{"compound": "monoclinic SnNbI6", "space_group": "C2/m", "method": "HSE06", "computed band gap [eV]": 0.86}